WSSe (P3m1), sheet, 1 layer
functional: PBE+D3(BJ)
cleavage energy: 0.58 J/m²

SnGeSe2 (Pmc21), sheet, 2 layers
functional: DFT-LDA
cleavage energy: 0.49 J/m²

TaTe2 (R-3m), sheet, 2 layers
functional: PBE+D3(BJ)
cleavage energy: 0.62 J/m²

YOI (P4/nmm), sheet, 1 layer
functional: vdW-DF-C09
cleavage energy: 0.34 J/m²